Sr₃In₄Sn₄ (Immm, no. 71) was studied in DFT (r2SCAN), where its states at Fermi level with spin-orbit coupling equals 0.37 per eV per atom. Within hybrid DFT (HSE06), interstitial Mo in 2H-WSe2 (P63/mmc) (remark: further charges may be stable) is found to have a mean phonon energy (hole capture at charge +1) of 20 meV. Within DFT (r2SCAN), NiPt₃Si₈ (Pm-3m, no. 221) (biaxial ε∥ = +2.4%, (110) plane) is found to have a density of states within about 0.4 eV of the Fermi level of 0.292 states/eV per atom and a mean in-plane stress, positive in tension of 4.307 GPa. La₂TeF₄ (R-3m, no. 166) (T = 600 K) was studied in DFT (r2SCAN), where its lattice thermal conductivity equals 1.5 W/(m K), its isotopically pure lattice thermal conductivity equals 1.5 W/(m K), its lattice thermal conductivity in 100 nm grains equals 1.3 W/(m K), its lattice thermal diffusivity equals 0.66 mm²/s, its isochoric heat capacity equals 2.24 MJ/(m³ K) and its heat capacity weighted anharmonic linewidth percent of frequency equals 7.7. Within DFT (r2SCAN), Sr2Mg2Au (C2/c) is found to have an elastic constant (C44) of 16.8 GPa, an elastic constant (C55) of 16.7 GPa, an elastic constant (C66) of 4.5 GPa, an elastic constant (C15) of -9.6 GPa, an elastic constant (C25) of 2.6 GPa and an elastic constant (C35) of -0.6 GPa. Within r²SCAN+U, La4CoO8 (C2/c) is found to have a shear modulus of 64.5 GPa, a Young's modulus of 163 GPa, a Poisson ratio of 0.26, a density of 6.79 g/cm³, a hydrostatic bulk modulus of 113 GPa and a universal anisotropy index of 0.19. Within DFT (r2SCAN), ordered Mg₀.₅Zn₀.₅Ni₂ (F-43m, no. 216) is found to have a field gradient Vzz (Mg) of 0.00 ×10²¹ V/m², a field gradient Vzz (Ni) of -2.27 ×10²¹ V/m², a field gradient's asymmetry (Ni) of 0.00, a quadrupole coupling size (Ni) of 8.88 MHz, a highest NQR line (Ni) of 4.44 MHz and a field gradient Vzz (Zn) of 0.00 ×10²¹ V/m². Ba₂La₂CoTe₂O₁₂(0001) surface (R-3, no. 148) (terminated by Ba over 3 O) was studied in r²SCAN+U, where its moment within spheres of topmost atoms (Co) equals 2.61 μB. Within r²SCAN+rVV10 shifted to the HSE06 gap, C₇H₁₀B₂O₅ (P-1, no. 2) is found to have a refractive index at 589 nm (at 53° from a) of 1.50, a refractive index at 589 nm (at 49° from b) of 1.81 and a refractive index at 589 nm (at 35° from c) of 1.85. Within DFT (r2SCAN), TiB on a β-Ga₂O₃(010) substrate is found to have an interface energy of -0.65 J/m². Within r²SCAN+rVV10, the 119Sn Mössbauer spectrum of Rb4SnSiSe6 (P1) is found to have an isomer shift against CaSnO3 or SnO2 (Sn) of 1.49 mm/s, a quadrupole splitting (Sn) of 1.12 mm/s, a field gradient Vzz (Sn) of -12.1 ×10²¹ V/m² and a field gradient's asymmetry (Sn) of 0.84. KAuBrCl₂ (C2/m, no. 12) was studied in r²SCAN+rVV10 shifted to the HSE06 gap, where its calculated onset above band gap equals 0.03 eV, its onset of direct absorption at 10 per μm equals 1.73 eV, its direct absorption at 589 nm equals 24 per μm and its efficiency of an ideal solar cell 0.5 μm thick by direct absorption equals 29.4 %.